Calculated properties

Formula, Space group, Method, Remark, Result
monoclinic CaLaGa3S7, "P21, no. 4", r2SCAN meta-GGA, signs depend on the cell's orientation, piezoelectric constant e34 -0.15 C/m2; piezoelectric constant e36 0.53 C/m2
triclinic ordered Ba2SiTe2.5Se1.5, "P1, no. 1", r2SCAN+rVV10 and r2SCAN, signs depend on the cell's orientation, piezoelectric constant e11 -0.03 C/m2; piezoelectric constant e12 0.01 C/m2; piezoelectric constant e13 0.05 C/m2; piezoelectric constant e14 -0.01 C/m2; piezoelectric constant e15 -0.01 C/m2; piezoelectric constant e16 0.04 C/m2